1. Cl₆InRbTh in P-31c, No. 163: r2SCAN+rVV10 energy above hull 86 meV/atom, cohesive energy 4.10 eV/atom, density 3.42 g/cm³, formation energy with spin-orbit coupling -2.131 eV/atom
2. Na3DyBi2S6 in C2/m: r2SCAN (remark: 4f levels left out) energy above hull 0.0 meV/atom, density 4.96 g/cm³, formation energy with spin-orbit coupling -1.250 eV/atom
3. F₂HgINa in P2₁/m, No. 11: r2SCAN+rVV10 energy above hull 44 meV/atom, cohesive energy 2.77 eV/atom, density 6.13 g/cm³, formation energy with spin-orbit coupling -1.737 eV/atom
4. Cs2Ca3Br8 in C2/m: r2SCAN+rVV10 energy above hull 43 meV/atom, cohesive energy 3.77 eV/atom, density 3.27 g/cm³
5. inverse spinel Mg2SnO4 in Imma: r2SCAN energy above hull 10 meV/atom, cohesive energy 5.08 eV/atom, density 4.76 g/cm³, formation energy with spin-orbit coupling -2.498 eV/atom; vs experiment: Mg2SnO4 (Fd-3m): density = 4.74 g/cm³
6. AgIrO₈S₂ in C2/m, No. 12: r2SCAN energy above hull 0.0 meV/atom, cohesive energy 4.30 eV/atom, density 5.42 g/cm³, formation energy with spin-orbit coupling -1.084 eV/atom
7. Rb3Y3NbS8 in R-3m: r2SCAN+rVV10 energy above hull 68 meV/atom, cohesive energy 5.06 eV/atom, density 3.51 g/cm³
8. MgO₃S in R-3, No. 148: r2SCAN energy above hull 76 meV/atom, cohesive energy 4.66 eV/atom, density 2.94 g/cm³
9. La₂O₇Zr₂ pyrochlore: r2SCAN energy above hull 0.0 meV/atom, cohesive energy 7.36 eV/atom, density 6.01 g/cm³; vs experiment: density = 6 g/cm³ (pyrochlore, theoretical density from XRD lattice parameter, X-ray diffraction)
10. F₆Na₂Ti in P321, No. 150: r2SCAN energy above hull 0.0 meV/atom, cohesive energy 4.81 eV/atom, density 2.80 g/cm³; vs experiment: F6Na2Ti (hexagonal, P-3m1): density = 2.78 g/cm³
11. Ac₂ClI₂N in Ibam, No. 72: r2SCAN+rVV10 energy above hull 0.0 meV/atom, cohesive energy 4.94 eV/atom, density 6.90 g/cm³, formation energy with spin-orbit coupling -2.144 eV/atom
12. AgInS₄Te in Imma, No. 74: r2SCAN energy above hull 35 meV/atom, cohesive energy 3.06 eV/atom, density 4.79 g/cm³, formation energy with spin-orbit coupling -0.287 eV/atom